DFT results

orthorhombic Au$_{2}$BaGeS$_{4}$ in C222$_{1}$, #20, for T = 300 K / r2SCAN / median v$_{g}$ (heat carriers, lowest-κ direction): 0.82 km s⁻¹ / median τ of heat-carrying phonons along the direction of lowest κ: 12 ps
monoclinic intermetallic NbNiPt in C2/c, #15 / PET-OMat-S (machine-learned potential) / compression modulus: 211 GPa